Computed values

At the r2SCAN level, InSc2N3 (I-4m2) shows a unit cell volume (Z = 2) of 178.7 Å³ and a volume per atom of 14.90 Å³.
At the HSE06 level, triclinic Fe5Pt (P-1) shows a unit-cell volume of 77.32 Å³ and a number of formula units Z of 1.
At the PET-MAD-S 1.6 (machine-learned potential) level, CaSnO3 (C2/m) shows a cell volume V (20 atoms) of 273.4 Å³ and a volume per atom of 13.67 Å³.
At the SCAN level, A15 IrNb3 shows a unit cell volume of 134.2 Å³ and a number of atoms in the cell of 8.
According to r²SCAN+D4, rhombohedral GeSb2Po2Te2 (R-3m) has a volume of the conventional unit cell (hexagonal axes) of 678.3 Å³, a number of atoms in the cell of 21 and a volume per atom of 32.30 Å³.
At the SCAN+rVV10 level, rhombohedral lanthanum aluminate (R-3c) shows a unit-cell volume (hexagonal axes, 30 atoms) of 323.7 Å³.
According to PET-OMat-S (machine-learned potential), tetragonal CuIr2Ta (I4/mmm) has a unit cell volume of 117.9 Å³, a number of formula units Z of 2 and a volume per atom of 14.74 Å³.
According to r2SCAN, monoclinic CdMgSSe (Pm) has a unit cell volume of 205.4 Å³, a number of formula units Z of 2 and a volume per atom of 25.68 Å³.
According to PET-MAD-S 1.6 (machine-learned potential), Zr2V3Ir (R-3m) has a unit cell volume (hexagonal axes, Z = 3) of 300.4 Å³.
At the TM level, tetragonal Sn2Rh2Sr (I4/mmm) shows a cell volume V (10 atoms) of 221.4 Å³.
At the r2SCAN level, rhombohedral Sn2Te5 (R-3m) shows a cell volume (hexagonal axes, 21 atoms) of 673.7 Å³.
According to r²SCAN+D3(BJ), trigonal Ga2In2SSe3 (P3m1) has a cell volume V of 209.6 Å³ and a number of atoms in the cell of 8.
At the PET-OMAD-S (machine-learned potential) level, tetragonal BiMgLi2 (P4/mmm) shows a volume of the unit cell of 81.98 Å³ and a number of atoms in the cell of 4.
According to PBEsol, Cs2SiP2 (Ibam) has a unit cell volume (20 atoms) of 642.4 Å³.
According to LDA, hexagonal Cu2Y2Te (P-6m2) has a conventional cell volume (Z = 1) of 108.7 Å³.
According to LDA, rocksalt indium monoselenide has a conventional cell volume (8 atoms) of 191.3 Å³ and a volume per atom of 23.92 Å³.
At the HSE06 level, tetragonal Fe3WSi2 (P4/mmm) shows a cell volume V of 65.20 Å³ and a number of atoms in the cell of 6.
At the PBEsol level, Ba3SrNb2O9 (P-3m1) shows a cell volume (15 atoms) of 232.7 Å³ and a volume per atom of 15.51 Å³.
At the HSE06 level, CsAgH2I4 (I422) shows a unit-cell volume (16 atoms) of 568.5 Å³ and a volume per atom of 35.53 Å³.
According to r2SCAN, orthorhombic PtNiSc2P2 (Pmn21) has a unit cell volume (12 atoms) of 178.1 Å³.
At the rev-vdW-DF2 level, orthorhombic Hf2AsTe4Br (Pmm2) shows a cell volume V (Z = 1) of 221.4 Å³.
At the r2SCAN level, hexagonal Au7Pt2 (P-62m) shows a unit cell volume of 154.5 Å³ and a number of atoms in the cell of 9.
At the PBEsol level, tetragonal Ba4H4AtCl3 (I4mm) shows a cell volume of 582.6 Å³, a number of atoms in the cell of 24 and a volume per atom of 24.27 Å³.
According to HSE06, GeO2 (C2/m) has a unit cell volume (72 atoms) of 1574 Å³ and a volume per atom of 21.86 Å³.
According to AM05, rhombohedral ZnMg3Ge2O8 (R-3m) has a volume of the conventional unit cell (hexagonal axes, 42 atoms) of 434.5 Å³ and a volume per atom of 10.34 Å³.
According to MS2, trigonal Ag2BaTe2 (P-3m1) has a unit cell volume of 151.4 Å³, a number of formula units Z of 1 and a volume per atom of 30.28 Å³.
At the BLYP level, Heusler InMnCu2 shows a unit-cell volume of 253.3 Å³ and a number of formula units Z of 4.
At the MS1 level, orthorhombic mercuric fluoride (Pnma) shows a volume of the unit cell of 166.7 Å³ and a number of formula units Z of 4.
At the PBE+D3(BJ) level, monoclinic PtSnS4 (P2/m) shows a unit cell volume (Z = 1) of 120.2 Å³.
At the HSE06+D3 level, C5H4O3 (P21/c) shows a volume of the conventional unit cell (48 atoms) of 473.4 Å³.
At the HSE06 level, cubic TiRh2Mn (Fm-3m) shows a cell volume of 229.8 Å³, a number of atoms in the cell of 16 and a volume per atom of 14.37 Å³.
According to PBE, rhombohedral magnesium tin nitride (R3m) has a unit cell volume (hexagonal axes, Z = 3) of 173.8 Å³ and a volume per atom of 14.48 Å³.